Calculations on Cs₃Cd₇ in Cmmm with r2SCAN yield a unit cell volume (Z = 2) of 739.6 Å³.

Calculations on AgRhCu₃ in P2/m with HSE06 yield a unit-cell volume (Z = 2) of 136.0 Å³.